Calculated properties

Q: What does PBE give for EuAuIn2 (Cmcm)?
A: The net magnetic moment is 7.03 μB per formula unit.

Q: What does rev-vdW-DF2 give for Nb3 S1 Se7 Ti1 (Pm, monoclinic) (remark: doubtful: a missing or small moment may come from starting with too little spin, or none; another spin order may be lower)?
A: The net magnetic moment is 0.80 μB per formula unit.

Task: estimate the r2SCAN result for C1 Nb5 Rh3 (P63/mcm, hexagonal).
Answer: net magnetic moment 0.00 μB per formula unit

Task: estimate the r2SCAN+rVV10 result for Cs1 Ga1 Sb4 Ti3 (P6/mmm, hexagonal) (remark: the magnetic order is undecided).
Answer: net magnetic moment 2.00 μB per formula unit

Q: What does r2SCAN+rVV10 give for selenium(VI) oxide (SeO3) (R-3c, rhombohedral)?
A: The net magnetic moment is 0.00 μB per formula unit.

Task: estimate the PBE result for Ga2 Li3 (R-3m, rhombohedral).
Answer: net magnetic moment 0.00 μB per formula unit

Task: estimate the r2SCAN+rVV10 result for Cu2 O5 Sn1 (P2/c, monoclinic).
Answer: net magnetic moment 0.00 μB per formula unit

Q: What does r2SCAN give for Ba1 Bi4 Mg5 (P-3m1, trigonal)?
A: The net magnetic moment is 0.00 μB per formula unit.

Task: estimate the r2SCAN result for Co1 Pd1 (P-6m2, hexagonal).
Answer: net magnetic moment 2.31 μB per formula unit

Q: What does r2SCAN give for Ir2 O8 Ta1 V1 (Immm, orthorhombic) (remark: another spin order may be lower)?
A: The net magnetic moment is 0.55 μB per formula unit.

Task: estimate the r2SCAN+rVV10 result for As2 Ba2 Mn1 (Ibam, orthorhombic).
Answer: net magnetic moment 0.00 μB per formula unit

Task: estimate the r2SCAN result for Ge2 Mn5 (C2/c, monoclinic) (remark: another spin order may be lower).
Answer: net magnetic moment 17.70 μB per formula unit

Q: What does r2SCAN give for Sr2IrPtSn2 (Pmc21)?
A: The net magnetic moment is 0.00 μB per formula unit.

Task: estimate the PBEsol result for Ca3 Li1 Mg3 S7 Se1 Y1 (R3m, rhombohedral).
Answer: net magnetic moment 0.00 μB per formula unit

Q: What does r2SCAN give for Au1 Pd4 V1 (Pmmm, orthorhombic)?
A: The net magnetic moment is 0.00 μB per formula unit.

Task: estimate the r2SCAN+rVV10 result for NaTlGa2Se4 (I422).
Answer: net magnetic moment 0.00 μB per formula unit